With r2SCAN shifted to the HSE06 gap, we obtain for ZnRhF7 in Imma an a-axis refractive index at 589 nm of 1.92, a refractive index along the b axis at 589 nm of 2.02 and a real part of the refractive index for E ∥ c at 589 nm of 2.05. Calculations on RbKAuAs in Ama2 with r2SCAN+rVV10 shifted to the HSE06 gap yield an a-axis refractive index at 589 nm of 3.55, a refractive index along the b axis at 589 nm of 3.52 and a real part of the refractive index for E ∥ c at 589 nm of 2.71. With r2SCAN shifted to the HSE06 gap, we obtain for K5TcO4F2 in Amm2 an a-axis refractive index at 589 nm of 1.65, a refractive index along the b axis at 589 nm of 1.65 and a real part of the refractive index for E ∥ c at 589 nm of 1.69. Calculations on barium tetrafluorostannate in R-3m with r2SCAN shifted to the HSE06 gap yield an index of refraction at 589 nm for light polarized perpendicular to the c-axis of 1.75 and a real part of the refractive index for E ∥ c at 589 nm of 1.73.